DFT results

Sr3NiRhO6 (R-3c); r²SCAN+U; mean Bader charge (Sr): 1.59 e; mean Bader charge (Ni): 1.24 e; mean Bader charge (Rh): 1.49 e; mean Bader charge (O): -1.25 e
Sr7Cu44As23 (Fm-3m); DFT (r2SCAN); shear modulus: 35.0 GPa; Young's modulus: 93.6 GPa; Poisson ratio: 0.34; density: 7.37 g/cm³; hydrostatic bulk modulus: 96.1 GPa; universal anisotropy index: 0.10
Ti2NbV (F-43m); DFT (r2SCAN); reflectance (450 nm): 49 %; reflectance (550 nm): 47 %; reflectance (633 nm): 49 %; reflectance (650 nm): 50 %
SrY2Si3O10 (P-1); hybrid DFT (HSE06); theoretical least direct gap: 6.95 eV; theoretical band gap with spin-orbit coupling: 6.82 eV
KPuO(AsO4) (C2/c); r²SCAN+U; field gradient Vzz (K): -2.69 ×10²¹ V/m²; field gradient's asymmetry (K): 0.74; quadrupole coupling size (K): 3.93 MHz; highest NQR line (K): 2.14 MHz; field gradient Vzz (As): -1.08 ×10²¹ V/m²; field gradient's asymmetry (As): 0.53
Ta2RuNiSi2 (11-20) surface (R3m), 8.1 Å film; SCAN+rVV10; surface ionization energy: 4.48 eV
CrSnO(BO3) (Pnma); r²SCAN+U; rms displacement at 298 K (Cr, a): 0.066 Å; rms displacement at 298 K (Cr, b): 0.054 Å; rms displacement at 298 K (Cr, c): 0.061 Å; rms displacement at 298 K (Sn, a): 0.081 Å; rms displacement at 298 K (Sn, b): 0.079 Å; rms displacement at 298 K (Sn, c): 0.071 Å
La4Sb2PS (P2/m); r²SCAN+rVV10; unscreened plasma energy of free electrons: 3.11 eV; least unscreened plasma energy over polarisations: 3.05 eV; lowest plasmon: 0.88 eV; width of clear window above plasmon: 0.12 eV; sunlight absorbed by an opaque piece: 65 %; daylight through a 10 nm film: 47 %
BiIn2GaS6 (P21/m); r²SCAN+rVV10; electron mass (along b): 0.33 m_e; electron mass (at 3° from a): 0.56 m_e; electron mass (at 3° from the normal to the ab plane): 0.86 m_e
Ti4Os5Al (P4/mmm); the RPA on formation and cohesion (on r²SCAN's orbitals); cohesive energy by the RPA: 7.14 eV per atom
TiCuZnCd (Pmmm), on the lattice of TiCuZnAl; DFT (r2SCAN) (remark: without LO-TO splitting); top optical phonon: 308 cm⁻¹
CsTl2Bi (Pmmn); r²SCAN+rVV10; states at the Fermi level per eV per atom of its element (Tl 6s): 0.007; states at the Fermi level per eV per atom of its element (Tl 6p): 0.098; states at the Fermi level per eV per atom of its element (Bi 6s): 0.009; states at the Fermi level per eV per atom of its element (Bi 6p): 0.039
ZrGeTe3 (Pnma); r²SCAN+rVV10; field gradient Vzz (Zr): -3.48 ×10²¹ V/m²; field gradient's asymmetry (Zr): 0.41; quadrupole coupling size (Zr): 14.8 MHz; highest NQR line (Zr): 4.31 MHz; field gradient Vzz (Ge): -2.51 ×10²¹ V/m²; field gradient's asymmetry (Ge): 0.75
Y2Zn15Al2 (R-3m); DFT (r2SCAN); reflectance (450 nm): 70 %; reflectance (550 nm): 64 %; reflectance (633 nm): 64 %; reflectance (650 nm): 64 %
SrInBi4 (Cmcm); r²SCAN+rVV10; band centre from the Fermi level (filled shells, Bi 6p): -2.70 eV
BiAs2S4 (P1), Ge on the Bi site (Ge(Bi)) (site 1 of 2), 1 in 4; DD-r²SCANH (remark: doubtful); theoretical widest gap near the Fermi level: 0.896 eV